First-principles data

crystal; symmetry; functional; V/N [A^3/atom]
RhAl6Si2; P-62m; DFT-r2SCAN; 15.8